At the PBEsol level, intermetallic W2Ru in #65 shows a cell volume V (Z = 4) of 180.9 Å³. According to r2SCAN, Ga4As3N in P-43m has a cell volume V (8 atoms) of 155.2 Å³ and a volume per atom of 19.40 Å³. At the PBE level, Ba3CaH8 (barium calcium hydride) in #221 shows a conventional cell volume of 229.0 Å³, a number of formula units Z of 1 and a volume per atom of 19.08 Å³. At the PET-OMAD-S+D3(BJ) (machine-learned potential) level, NaBiO2 in C2/c shows a unit cell volume (Z = 4) of 231.5 Å³ and a volume per atom of 14.47 Å³. According to GFN1-xTB (tight binding), CSi3 in Pmma has a cell volume V (Z = 2) of 132.2 Å³. At the MACE-MPA-0 (machine-learned potential) level, L12 Co3Pd shows a volume of the unit cell (Z = 1) of 48.63 Å³. According to r2SCAN+rVV10, Ba8Sb5Te in I-4 has a conventional cell volume of 1140 Å³, a number of formula units Z of 2 and a volume per atom of 40.70 Å³. According to r2SCAN, CoNiSi4 in R-3m has a conventional cell volume (hexagonal axes) of 227.7 Å³, a number of formula units Z of 3 and a volume per atom of 12.65 Å³.